First-principles data

When lanthanum oxybromide (001) on gold(100) is calculated with r2SCAN+rVV10 (remark: this method missed its lab check), the electronic permittivity of the film along the normal is 4.26.
When monoclinic zirconia(110) on gold(100) is calculated with r2SCAN+rVV10 (remark: this method missed its lab check), the electronic permittivity of the film along the normal is 4.99.